Crystal  Symmetry  Case  Theory  Remark  Result
Cu2ZnSiS4  Pc  -  r²SCAN  without LO-TO splitting  top optical phonon 511 cm-1
Lu2Sn2O7  Fd-3m  -  GW (G0W0@r²SCAN)  -  theoretical band gap 5.00 eV
La3Pt7Si4  C2/m  -  r²SCAN  -  plasma frequency 2.73 eV; rms Fermi velocity 4.11 ×10⁵ m/s; resistivity times mean free path 28.5 ×10⁻¹⁶ Ω m²; lowest plasma frequency 2.24 eV; highest plasma frequency 3.30 eV; resistivity times mean free path along best axis 18.9 ×10⁻¹⁶ Ω m²
tetragonal iron rhodium zinc germanide (FeRh4Zn2Ge)  #123  -  HSE06  -  theoretical band gap 0.00 eV
Ta2Se3 (10-1) on a Li2Te (111) substrate  -  -  r²SCAN+rVV10  this method failed a lab check: work of separation  work of separation 0.309 J/m²
monoclinic Pb2YSbO6  #15  -  r²SCAN  -  energy above hull 12 meV/atom; cohesive energy 5.00 eV/atom; density 8.28 g/cm³; formation energy with spin-orbit coupling -2.002 eV/atom
hexagonal thorium cobalt nickel hydride (ThCoNiH2)  #194  (10-12) surface  RPBE  -  adsorption energy of whole N2 in RPBE -0.42 eV
rhombohedral strontium copper phosphide (SrCu4P2)  #166  -  PET-MAD-S 1.6 (machine-learned potential)  -  lowest optical phonon at the zone centre (negative if imaginary) 75.09 cm⁻¹
rhombohedral ordered Sn2.5Si0.5N4  #166  -  AM05  -  volume 12.4 Å³/atom
tetragonal TaV5Mo4 intermetallic  #123  -  r²SCAN  -  plasma frequency 6.37 eV; rms Fermi velocity 4.89 ×10⁵ m/s; resistivity times mean free path 6.56 ×10⁻¹⁶ Ω m²; lowest plasma frequency 5.08 eV; highest plasma frequency 6.92 eV; resistivity times mean free path along best axis 5.56 ×10⁻¹⁶ Ω m²
tetragonal calcium rhodium palladium germanide (CaRhPdGe2)  #119  -  r²SCAN  -  bulk modulus 105 GPa
orthorhombic Cu14AuSn intermetallic  #38  -  r²SCAN  -  energy of formation 0.05 eV/atom